| compound | symmetry | method | cell volume (Z = 2) [Å³] |
|---|---|---|---|
| V11Cr | Cmmm, No. 65 | r2SCAN meta-GGA | 314.5 |